Computed values

[PBEsol+D3(BJ)] romarchite (tin(II) oxide): unit-cell volume = 64.81 Å³, number of atoms in the cell = 4